[HSE06] Ni2Si in P-62m, Si-site In (11-fold site), 1 in every 9 substituted (remark: doubtful: it relaxed to a cell whose proportions differ from the given one's by over 8%): density of electronic states g(E) within roughly 0.4 eV on either side of the Fermi level = 0.229 states/eV per atom
[PBE0] MgO, Mg vacancy: E(2+/+) - E_VBM = 0.40 eV, E(+/0) - E_VBM = 0.70 eV, E(0/-) - E_VBM = 1.13 eV, E(-/2-) - E_VBM = 1.43 eV
[r²SCAN] ordered Mg0.5Zn0.5TiO3 in R3: Fröhlich coupling constant α for electrons = 4.42, binding energy of the electron polaron = 380 meV, average ħω_LO = 81 meV
[r²SCAN] K2Co3S4 in Fmmm: volume per atom = 20.5 Å³ per atom
[r²SCAN] Ti2CSn in C2/m: unit-cell parameter a = 5.494 Å, length of lattice vector b = 3.177 Å, c lattice constant = 7.148 Å, crystal density = 6.235 g cm⁻³, mean nearest-neighbour (NN) spacing = 2.347 Å, average distance between Sn and its 12 nearest neighbours = 3.082 Å [measured: Ti2CSn (P63/mmc): density 6.36 g/cm³]
[r²SCAN with HSE06 band edges] BaSiN2 in Cmce, Si-site Fe: E(-/2-) - E_VBM = 2.99 eV, E_CBM - E(-/2-) = 1.13 eV
[r²SCAN] W2RuSi3 in P4mm: heat of formation = -0.22 eV atom⁻¹
[r²SCAN] SrCa2MgF8 in P2/m: stiffness coefficient c11 = 107 GPa, stiffness coefficient c12 = 69.7 GPa, stiffness coefficient c13 = 53.4 GPa, stiffness coefficient c22 = 145 GPa, stiffness coefficient c23 = 48.2 GPa, stiffness coefficient c33 = 168 GPa
[TM] stannite Cu2HgGeS4, Cu-site Bi, 1 in every 8 substituted: calculated gap between the highest occupied and lowest unoccupied levels = 0.000 eV
[r²SCAN+U] CaFeSnF6 in P4_2nm: heat of formation = -2.97 eV atom⁻¹
[the study of a defect in DD-RSH-CAM (in r²SCAN+rVV10's lattice)] h-BN in P6_3/mmc, B-site Fe: DD-RSH-CAM donor ionization energy = 6.32 eV, acceptor charge transition level (CTL) of the defect above EV in DD-RSH-CAM = 4.53 eV, distance of the deepest charge transition level from the closer band edge, calculated with DD-RSH-CAM = 2.21 eV
[DD-RSH-CAM] rutile SnO2, Sn-site Ba (remark: further charges may be stable): emission FWHM at 300 K for electron capture in charge state 0 = 0.70 eV